Calculated properties

B2 rhodium aluminide (Pm-3m); AM05; cell volume V: 26.20 Å³; number of atoms in the cell: 2
Tm4Ba3O9 (R32); r²SCAN; unit-cell volume (hexagonal axes, 48 atoms): 781.4 Å³; volume per atom: 16.28 Å³
AuY (Cmcm); r²SCAN+SOC; cell volume V (Z = 4): 189.1 Å³
GaIn3N2As2 (Pmm2); PET-MAD-S 1.6 (machine-learned potential); unit-cell volume (8 atoms): 160.3 Å³; volume per atom: 20.04 Å³
Ba6Fe8S15 (I4/m); r²SCAN+rVV10; volume of the unit cell (58 atoms): 1326 Å³; volume per atom: 22.86 Å³
Zn3Zr2Ti (P4/mmm); LDA; volume of the conventional unit cell (Z = 1): 97.46 Å³
Cu2K2GeS4 (P1); HSE06; unit cell volume (18 atoms): 402.3 Å³; volume per atom: 22.35 Å³
ZnCdSSe (R3m); Stillinger-Weber (force field); cell volume V (hexagonal axes, 24 atoms): 563.3 Å³
sodium azide (NaN3) (R-3m); SevenNet-0 (machine-learned potential); unit-cell volume (hexagonal axes, 12 atoms): 183.0 Å³
Li2PtH4 (I4/mmm); PBE; cell volume: 134.5 Å³; number of atoms in the cell: 14
Ti2ScO5 (C2/c); r²SCAN; cell volume: 355.8 Å³; number of formula units Z: 4
Sn2CuO3 (Pmmn); rev-vdW-DF2; cell volume V: 176.2 Å³; number of atoms in the cell: 12